Calculated properties

trigonal Zr2Sc2B5C in No. 164 was studied in r²SCAN, where its volume of the unit cell (Z = 2) equals 231.0 Å³.

Within PET-OMAD-S (machine-learned potential), monoclinic AlGa2YN4 in No. 10 is found to have a volume of the unit cell of 83.78 Å³, a number of formula units Z of 1 and a volume per atom of 10.47 Å³.

Within r2SCAN+D3(BJ), monoclinic Ti3S2O4 in No. 12 is found to have a volume of the unit cell (Z = 2) of 273.4 Å³.

Nb2TiHfO8 in Pmmm was studied in PET-OMat-S (machine-learned potential), where its volume of the unit cell equals 144.8 Å³ and its number of atoms in the cell equals 12.

Within r2SCAN+U, Li2FeF4 in I41/amd is found to have a volume of the unit cell (28 atoms) of 289.8 Å³.

Within MACE-MPA-0+D3(BJ) (machine-learned potential), BaPbSO6 in P312 is found to have a volume of the unit cell (Z = 1) of 133.5 Å³ and a volume per atom of 14.83 Å³.

Within r²SCAN, Ta8Au in I4/mmm is found to have a volume of the unit cell of 322.0 Å³ and a number of formula units Z of 2.

monoclinic Al2GaInP2Sb2 in No. 8 was studied in PBEsol, where its volume of the unit cell equals 409.0 Å³ and its number of atoms in the cell equals 16.

Within SevenNet-0 (machine-learned potential), rhombohedral cuprous hexafluoroantimonate in No. 148 is found to have a volume of the unit cell (hexagonal axes) of 358.9 Å³ and a number of formula units Z of 3.

orthorhombic Cd3ZnBa2Ge4 in No. 21 was studied in r2SCAN+SOC, where its volume of the unit cell equals 485.0 Å³ and its number of formula units Z equals 2.

triclinic ScMg3N3 in No. 1 was studied in r²SCAN, where its volume of the unit cell (63 atoms) equals 754.7 Å³.

hexagonal Mn4Hf9As in No. 194 was studied in PBE, where its volume of the unit cell (Z = 2) equals 519.1 Å³.

monoclinic Sn2ZnMgSe3Te in No. 8 was studied in PBEsol, where its volume of the unit cell (16 atoms) equals 425.0 Å³ and its volume per atom equals 26.56 Å³.

Within PBE+D3(BJ), trigonal TiSSe in No. 156 is found to have a volume of the unit cell of 58.10 Å³, a number of formula units Z of 1 and a volume per atom of 19.37 Å³.

Within SevenNet-l3i5 (machine-learned potential), triclinic Ni2La3CaSi2 in No. 1 (remark: doubtful: it relaxed to a cell whose proportions differ from the given one's by over 8%) is found to have a volume of the unit cell of 380.8 Å³, a number of formula units Z of 2 and a volume per atom of 23.80 Å³.

Within LDA, cubic SrSnO3 in Pm-3m is found to have a volume of the unit cell of 65.74 Å³ and a number of atoms in the cell of 5.